Reported measurements

compound	Sommerfeld coefficient (experimental) [mJ/(mol K²)]
SrOs4Sb12 (Im-3, filled skutterudite, C/T extrapolated to 0 K)	44
La (fcc)	11.5
Ba2FeReO6 (polycrystal, cubic double perovskite)	23.1
Fe (Im-3m, bcc)	4.78
Mo6Se8 (Chevrel phase, derived from jump at Tc with strong-coupling correction)	44
Ce2Sn5 (Ce2Sn5 type, high-temperature value, above magnetic transition, zero field)	76.3
HfB2	0.999
Pt	6.41
LaAl2 (Fd-3m, cubic Laves)	11.01
LaFe4As12 (from fit above the magnetic ordering temperature)	134
Sr	3.6
URuAl (P-62m, ZrNiAl type, low-temperature C/T, lowest T or extrapolated to 0 K)	45
Sr (fcc)	3.6
Fe0.28Pt0.72	2.7
CePt4Ge12 (filled skutterudite)	105.1
MnSi (P213, B20, helical magnetic state)	36